{"compound": "YGaAl", "space_group": "Pnma", "method": "r2SCAN meta-GGA", "magnetic moment [μB/formula unit]": 0.00}
{"compound": "TiTa₄Se₅S₃", "space_group": "P6₃mc", "method": "r2SCAN+rVV10", "remark": "the magnetic order is undecided", "magnetic moment [μB/formula unit]": 0.00}
{"compound": "Mg₅Si₃", "space_group": "P6₃/m", "method": "DFT (PBEsol)", "magnetic moment per formula unit [μB]": 0.00}
{"compound": "Li₂PdPt", "space_group": "Pnnm", "method": "r2SCAN+rVV10", "total moment μ_tot [μB per formula unit]": 0.00}
{"compound": "MgCuMn4O8", "space_group": "F-43m", "method": "MS2", "remark": "another spin order may be lower", "total spin moment [μB per formula unit]": 9.00}
{"compound": "Ra₃Nb₄O₁₃", "space_group": "C2/c", "method": "r2SCAN meta-GGA", "total spin moment [μB per formula unit]": 0.00}
{"compound": "Tl₂VF₆", "space_group": "Fm-3m", "method": "optB86b-vdW+U", "remark": "another spin order may be lower", "magnetic moment per formula unit [μB]": 1.00}
{"compound": "CoPd5Si2", "space_group": "P-1", "method": "r2SCAN meta-GGA", "remark": "the magnetic order is undecided", "magnetic moment [μB per formula unit]": 1.67}
{"compound": "AuV₄₇N₂₄", "space_group": "Cm", "method": "r2SCAN meta-GGA", "magnetic moment per formula unit [μB]": 0.00}
{"compound": "FePdAu", "space_group": "I4mm", "method": "r2SCAN meta-GGA", "magnetic moment [μB/formula unit]": 3.52}
{"compound": "Ag₃AuIr₄(SO₄)₈", "space_group": "C2/m", "method": "HSE06 hybrid DFT", "total moment μ_tot [μB per formula unit]": 0.00}
{"compound": "CsAsSe₂", "space_group": "P2₁/c", "method": "r2SCAN+rVV10", "net magnetic moment [μB per formula unit]": 0.00}
{"compound": "KCu₂SbSe₄", "space_group": "I-42m", "method": "r2SCAN+rVV10", "magnetic moment per formula unit [μB]": 0.00}
{"compound": "LaAu₂InO₄", "space_group": "Pbcn", "method": "r2SCAN meta-GGA", "net magnetic moment [μB per formula unit]": 0.00}
{"compound": "Co₄NiCu₃", "space_group": "R-3m", "method": "DFT (PBEsol)", "remark": "another spin order may be lower", "total magnetic moment [μB/formula unit]": 7.21}
{"compound": "LiMnPO₄", "space_group": "Pna2₁", "method": "r2SCAN meta-GGA", "magnetic moment per formula unit [μB]": 0.00}